DFT results

Compound & Space group & Functional & Result \\
\hline
Cs$_3$Sc$_8$Th$_3$Se$_{16}$ & R$\bar{3}$m, No. 166 & r2SCAN & cell volume V (hexagonal axes, 90 atoms) 2471 Å³ \\
Pb$_2$CdSnS$_4$ & R3m, No. 160 & optB88-vdW & cell volume V (hexagonal axes) 612.1 Å³; number of atoms in the cell 24 \\
ZnAl$_4$Sb$_4$S & R3m, No. 160 & OFR2 & cell volume V (hexagonal axes, Z = 3) 818.1 Å³; volume per atom 27.27 Å³ \\
MgTl & R$\bar{3}$m, No. 166 & r2SCAN & cell volume V (hexagonal axes) 308.2 Å³; number of formula units Z 6; volume per atom 25.68 Å³ \\
wurtzite ZnO & P63mc & r2SCAN & cell volume V (Z = 2) 47.24 Å³; volume per atom 11.81 Å³ \\
Sr$_5$TeS$_3$Se & Cm, No. 8 & r2SCAN & cell volume V 603.4 Å³; number of formula units Z 2 \\
Ti$_2$SnN & P6$_3$/mmc, No. 194 & r2SCAN & cell volume V 115.9 Å³; number of formula units Z 2; volume per atom 14.49 Å³ \\
TaH (tantalum monohydride) & Cccm, No. 66 & LDA & cell volume V (8 atoms) 78.60 Å³; volume per atom 9.825 Å³ \\
Sn$_2$Ge & Fm$\bar{3}$m, No. 225 & PET-OMAD-S (machine-learned potential) & cell volume V 321.8 Å³; number of formula units Z 4; volume per atom 26.82 Å³ \\
Pd$_6$As$_2$Se$_{11}$ & P1, No. 1 & r2SCAN & cell volume V (19 atoms) 477.3 Å³ \\
CoGe2 & Cmce & r2SCAN & cell volume V (24 atoms) 338.9 Å³ \\
MoPt2-type VNi$_2$ & - & r2SCAN+rVV10 & cell volume V 66.00 Å³; number of formula units Z 2 \\
ZrSi (zirconium monosilicide) & Cmmm, No. 65 & PBEsol & cell volume V (Z = 2) 70.08 Å³ \\
GdRu2Ge2 & I4/mmm & r2SCAN & cell volume V (Z = 2) 178.7 Å³ \\
LaYBiTe & Cm & PET-MAD-S 1.6 (machine-learned potential) & cell volume V 263.5 Å³; number of formula units Z 2 \\
Co2NiIn & P4/mmm & r2SCAN & cell volume V (4 atoms) 52.31 Å³ \\